Calculated properties

Q: What does r2SCAN meta-GGA give for LaC2IO6 in C2/c, No. 15?
A: The frequency of the highest phonon mode is 1683 1/cm, the highest LO phonon frequency at Γ is 1652 1/cm, the arithmetic mean of the phonon frequencies is 516 1/cm, the Debye temperature θ_D from the average phonon frequency is 989 K, the widest gap in the phonon density of states is 290 1/cm and the zero-point energy (ZPE) is 95.9 meV atom⁻¹.

Task: estimate the r2SCAN meta-GGA result for MgSi in P21/m, No. 11.
Answer: magnetization M 0.00 μ_B/atom

Q: What does HSE06 hybrid DFT give for MgZnSnSe4 in I-4, No. 82?
A: The theoretical bandgap energy is 2.19 eV.

Task: estimate the PBEsol+DMFT result for Ni7CuN2 in P4/mmm, No. 123 (same cell size and shape as Mn7CuN2).
Answer: theoretical bandgap energy 0.00 eV

Q: What does r2SCAN meta-GGA give for SrPtNpO6 in P-31c, No. 163?
A: The principal EFG component V_zz at the Sr site is -6.55 ×10²¹ V/m², the EFG asymmetry parameter η at the Sr site is 0.00, the size of the Sr NMR quadrupolar coupling C_Q is 48.3 MHz, the highest pure quadrupole resonance frequency of strontium is 8.05 MHz, the principal EFG component V_zz at the O site is 10.8 ×10²¹ V/m² and the EFG asymmetry parameter η at the O site is 0.42.

Q: What does r2SCAN meta-GGA give for BaHgZnF6 in P312?
A: The NN Zn–F separation is 2.04 Å, the NN Hg–F separation is 2.30 Å and the NN Ba–F separation is 2.62 Å.

Task: estimate the r2SCAN meta-GGA result for Cr6CN3 in P1 (remark: metallic, and in good metals electrons carry most of the heat).
Answer: bulk modulus divided by modulus of rigidity 1.30, longitudinal sound velocity v_L 7.22 km s⁻¹, transverse acoustic velocity 4.45 km s⁻¹, average acoustic velocity 4.91 km s⁻¹, θ_D 684 K and theoretical minimum κ_L 2.0 W m⁻¹ K⁻¹

Task: estimate the vdW-DF-C09 result for the (010) surface of W4Mo4Cr in Fmmm (4.7 Å film) (remark: doubtful: it includes the strain energy of another functional's geometry).
Answer: surface energy 4.03 J m⁻²